DFT (PBEsol) predicts that CuAuAgIn (Pmm2) (1 + 1 superlattice) has a ΔE_f of -0.05 eV atom⁻¹.
DFT (r2SCAN) predicts that FeIn3 (P42/mnm, No. 136) (ISPIN = 1) has a ΔE_f of 0.14 eV atom⁻¹.
DFT (r2SCAN) gives Li4YTaO6 (C2, No. 5) a ΔE_f of -2.81 eV atom⁻¹.
r2SCAN+rVV10 gives Sb2S (R-3m) a ΔE_f of 0.33 eV atom⁻¹.
r2SCAN+U predicts that Dy4HfMo3O14 (R-3, No. 148) has a ΔE_f of -3.22 eV atom⁻¹.
PET-OMat-S (machine-learned potential) predicts that Fe5Al6 (Immm, No. 71) has a ΔE_f of -0.28 eV atom⁻¹.
DFT (r2SCAN) predicts that NiPt2Sn4 (R-3m, No. 166) has a ΔE_f of -0.41 eV atom⁻¹.
DFT (r2SCAN) predicts that Fr3MnH6 (Fm-3m, No. 225) has a ΔE_f of -0.14 eV atom⁻¹.
DFT (r2SCAN) predicts that Rh2InSi (P4/mmm, No. 123) has a ΔE_f of -0.66 eV atom⁻¹.
DFT (r2SCAN) predicts that Na3Li4SrAg2Mg2Te8 (C2, No. 5) has a ΔE_f of -1.03 eV atom⁻¹.
DFT (r2SCAN) predicts that LiGdTi2O6 (Cmc21, No. 36) has a ΔE_f of -3.28 eV atom⁻¹.
r2SCAN+rVV10 gives Cs2NaHoCl6 (Fm-3m) a ΔE_f of -2.55 eV atom⁻¹.
DFT (r2SCAN) predicts that Hf6AuAs2 (P-62m, No. 189) has a ΔE_f of -0.68 eV atom⁻¹.
PET-MAD-S 1.6 (machine-learned potential) predicts that Fr4BiAsP4 (Fmm2, No. 42) has a ΔE_f of -0.47 eV atom⁻¹.
DFT (PBEsol) gives ScAu2Zn2Ga (P-3m1, No. 164) a ΔE_f of -0.44 eV atom⁻¹.
r2SCAN+rVV10 predicts that CaGa2As2 (R-3m, No. 166) has a ΔE_f of -0.77 eV atom⁻¹.